Calculated properties

formula & space group & theory & result \\
\hline
InCs2P & Amm2 & HSE06 & unit cell volume 339.5 Å³; number of atoms in the cell 8 \\
MgZnV2F10 & C2 & SevenNet-0 (machine-learned potential) & unit cell volume (28 atoms) 369.5 Å³ \\
PdPtTi6 & Pm-3 & PBEsol & unit cell volume (8 atoms) 124.2 Å³ \\
WC-type VN & P-6m2 & PBE & unit cell volume 17.25 Å³; number of atoms in the cell 2; volume per atom 8.623 Å³ \\
GeSi8C9 & P3m1 & HSE06+D3 & unit cell volume 184.0 Å³; number of formula units Z 1; volume per atom 10.22 Å³ \\
fluorite-type Sn2Pt & - & r²SCAN & unit cell volume (12 atoms) 272.6 Å³; volume per atom 22.72 Å³ \\
C2HCsN8 & Pc & r²SCAN+rVV10 & unit cell volume (Z = 4) 640.3 Å³ \\
GaInTe2 & I222 & MACE-MPA-0 (machine-learned potential) & unit cell volume 500.6 Å³; number of formula units Z 4 \\
GaScN2 & Pmc21 & HSE06 & unit cell volume 102.1 Å³; number of formula units Z 2 \\
Ru5W4Ti & P4/mmm & r²SCAN & unit cell volume (10 atoms) 147.3 Å³ \\
SiCl3 & R-3 & LDA & unit cell volume (hexagonal axes) 610.0 Å³; number of formula units Z 6; volume per atom 25.42 Å³ \\
Cd4Hg2S3Se3 & P3m1 & HSE06 & unit cell volume (12 atoms) 329.1 Å³ \\
Ni2RhSi3 & P4/mmm & r²SCAN & unit cell volume 69.53 Å³; number of atoms in the cell 6; volume per atom 11.59 Å³ \\
Ni2ScRuO6 & R3 & r²SCAN+U & unit cell volume (hexagonal axes, Z = 3) 316.2 Å³ \\
As4Te5 & P21/m & r²SCAN+D3(BJ) & unit cell volume 592.8 Å³; number of atoms in the cell 18 \\
TiHf29O32N18 & Cm & r²SCAN & unit cell volume 2214 Å³; number of atoms in the cell 160 \\